Computed values

Calculations on MgAu2TiGe2 (space group R3m) with PBEsol yield a unit cell volume (hexagonal axes) of 339.6 Å³, a number of atoms in the cell of 18 and a volume per atom of 18.86 Å³.
Calculations on SrBeS4 (space group P2_1/c) with PET-MAD-S 1.6 (machine-learned potential) (remark: doubtful: it relaxed to a cell whose proportions differ from the given one's by over 8%) yield a unit cell volume of 253.9 Å³ and a number of formula units Z of 2.
Calculations on RbNaOsCl6 (space group C2) with r2SCAN+rVV10 yield a unit cell volume (18 atoms) of 535.0 Å³ and a volume per atom of 29.72 Å³.
Calculations on Pb3SnS4 (space group P2_1/m) with PBEsol yield a unit cell volume of 402.8 Å³, a number of atoms in the cell of 16 and a volume per atom of 25.17 Å³.
Calculations on Cu2SiSe3 (space group Imm2) with HSE06 yield a unit cell volume of 252.5 Å³ and a number of atoms in the cell of 12.
With r2SCAN, we obtain for NaLi2Cl3 (space group Cmc21) a unit cell volume (Z = 4) of 546.7 Å³ and a volume per atom of 22.78 Å³.
With r2SCAN, we obtain for Ta3Cu2Al3 (space group P3m1) a unit cell volume of 131.4 Å³ and a number of formula units Z of 1.
With r2SCAN, we obtain for Ag5Pb2O6 (space group P-1) a unit cell volume of 207.3 Å³ and a number of atoms in the cell of 13.
Calculations on CaCuOS (space group Pmmm) with PBE yield a unit cell volume of 67.11 Å³, a number of atoms in the cell of 4 and a volume per atom of 16.78 Å³.
With MACE-MPA-0+D3(BJ) (machine-learned potential), we obtain for MgZn5S6 (space group P3m1) a unit cell volume of 239.6 Å³ and a number of atoms in the cell of 12.
Calculations on HgZn5S6 (space group P3m1) with Stillinger-Weber (force field) yield a unit cell volume (Z = 1) of 247.5 Å³.
With PBEsol, we obtain for CdSn3Te4 (space group Pm-3m) a unit cell volume of 239.4 Å³ and a number of formula units Z of 1.